DFT results

According to HSE06+BSE, SrPdH6 (R-3m) (on the lattice of SrNiH6) has a median optical transition energy E_med of 4.477 eV. At the DFT (PBEsol) level, CsGeBr3 (P4/mmm) shows a median optical transition energy E_med of 2.991 eV.